Ag2SCl6 (space group C2/m) by HISS → calculated direct gap Eg,dir 3.373 eV
Ba3Hf2TiO9 (space group P-3m1), holes by r2SCAN + SOC → Seebeck coefficient α for a doping density of 1e+18/cm³ at 300 K 745 uV/K, Seebeck coefficient α for a doping density of 1e+19/cm³ at 300 K 547 uV/K, Seebeck coefficient α for a doping density of 1e+20/cm³ at 300 K 350 uV/K, Seebeck coefficient α for a doping density of 1e+21/cm³ at 300 K 164 uV/K
CaGeO3 (space group C2/c) by r2SCAN shifted to the HSE06 gap → long-wavelength refractive index 1.71, ε_inf 2.93, 589 nm refractive index 1.73, birefringence in the long-wavelength limit 0.095, birefringence Δn at 589 nm 0.101, constringence 48
VReP2 (space group P-3m1) by r2SCAN meta-GGA → softest optical mode frequency at q = 0 (negative if unstable) 171.2 cm⁻¹
MgNb2S4 (space group Pnnm), (001) slab, 6.7 Å thin film by HSE06 hybrid DFT → surface IP 4.43 eV
ordered InGa0.5Al0.5O3 (space group Cm), (010)-plane biaxial strain: +0.5% by SevenNet-0 (machine-learned potential) → E_strain 0.459 meV/atom, average in-plane normal stress (+ tensile, − compressive) 1.180 GPa
Ag2Zn (space group C2/c) by r2SCAN meta-GGA → partial DOS of Ag 4d states at EF per eV and Ag atom 0.034, partial DOS of Zn 3d states at EF per eV and Zn atom 0.004
Hg4Zn3Se2Te5 (space group R3m), (11-20)-plane biaxial strain: +2.4% by r2SCAN meta-GGA → softest optical mode frequency at q = 0 (negative if unstable) 15.53 cm⁻¹
Ni2V3W(PO4)6 (space group P1) by r2SCAN+U shifted to the HSE06 gap → long-wavelength refractive index 1.83, ε_inf 3.33, 589 nm refractive index 1.95, birefringence in the long-wavelength limit 0.047, birefringence Δn at 589 nm 0.083, direct absorption edge (α = 1 μm⁻¹) 2.17 eV
Lu15Co16Ni17 (space group F-43m) by r2SCAN, harmonic → lowest optical phonon frequency ω_opt(Γ) in r2SCAN (< 0 if imaginary) 30 cm⁻¹, r2SCAN frequency of the highest-lying Γ phonon before the LO-TO correction 289 cm⁻¹, min. cell-doubling phonon freq. (r2SCAN, imaginary as negative) 6 cm⁻¹, frequency of the leading phonon instability in r²SCAN (negative, 0 if no mode is unstable) 0 cm⁻¹, highest phonon frequency calculated with r2SCAN 289 cm⁻¹, average phonon frequency (r2SCAN) 156 cm⁻¹
MgZn2Se3 (space group P-3m1) by r2SCAN meta-GGA → formation energy per atom -0.82 eV/atom
Sr2Au3Zn4Al (space group P-4m2) by r2SCAN meta-GGA → Bader volume averaged over Sr sites 18.9 Å³, Bader volume averaged over Au sites 28.3 Å³, Bader volume averaged over Zn sites 17.5 Å³, Bader volume averaged over Al sites 16.2 Å³
Ti2SnO6 (space group P-31m), (11-22) slab by r2SCAN meta-GGA → specific surface energy 1.16 J/m^2
Ba3YPtRuO9 (space group C2/m) by r2SCAN and HSE06 → ε_inf 4.82, ionic dielectric constant 16.9, optical refractive index 2.19, double refraction 0.220, normal-incidence reflectance below the band gap 0.140, high-frequency polarizability α∞ 29.7 Å³ per formula unit
ordered PtS0.2Se1.6Te0.2 (space group P3m1) by r2SCAN+D3(BJ) → formation energy per atom -0.43 eV/atom
S (space group Fddd) by r2SCAN+rVV10 shifted to the HSE06 gap → long-wavelength refractive index 2.02, ε_inf 4.09, 589 nm refractive index 2.13, birefringence in the long-wavelength limit 0.345, birefringence Δn at 589 nm 0.460, direct absorption edge (α = 1 μm⁻¹) 3.05 eV; vs experiment: S (rhombic, Fddd): size of the birefringence = 0.29 (at 589 nm); S (α, orthorhombic, Fddd): refractive index = 2.0377 (at 589 nm, orthorhombic)